Simulation summary

Task: estimate the r2SCAN shifted to the HSE06 gap result for PuTaO6 [C2/m].
Answer: theoretical onset above band gap 0.21 eV, onset of direct absorption at 10 per μm 2.62 eV, direct absorption at 589 nm 0.00 per μm and efficiency of an ideal solar cell 0.5 μm thick by direct absorption 12.7 %

Task: estimate the AM05 result for Hg4Mg8TeS7Se4 [P3m1].
Answer: hole mass (harmonic mean over directions) 0.277 m_e

Task: estimate the r2SCAN0 result for Ga2Al4AsBi5 [P3m1, trigonal] (remark: doubtful).
Answer: theoretical smallest direct gap 0.521 eV

Task: estimate the SCAN+rVV10 result for ordered Cu3Al0.5Ga0.5 [P-6m2, hexagonal].
Answer: density of states within about 0.2 eV of the Fermi level 0.292 states/eV per atom

Q: What does r²SCAN give for Sb2TeS2 [R3m, rhombohedral]?
A: The r2SCAN gap without the coupling is 0.81 eV.

Q: What does PBEsol give for CuGaAl [I4mm, tetragonal]?
A: The lowest optical phonon at the zone centre (negative if imaginary) is 88.75 cm⁻¹.

Task: estimate the r²SCAN result for BaMgCdF6 [Imma].
Answer: distance to the next valence band 0.00 eV

Task: estimate the r2SCAN50 result for AlB4N5 [I-4m2, tetragonal] (at 5 GPa).
Answer: theoretical smallest direct gap 8.161 eV

Q: What does PET-OMAD-S (machine-learned potential) give for Ga4Al2BAs7 [R3m, rhombohedral]?
A: The volume is 21.4 Å³ per atom.

Q: What does r²SCAN give for Ni2Rh3 [C2/m, monoclinic]?
A: The site moments (Ni) is 0.95 μB.

Task: estimate the r²SCAN result for CaLa2Mg6 [P6/mmm].
Answer: colour CIELAB (L*) 88, colour CIELAB (a*) -4, colour CIELAB (b*) 8 and colour CIELAB (C*) 9

Q: What does r²SCAN give for Gd3YC2Te2 [P3m1]?
A: The net moment is 0.88 μB per atom.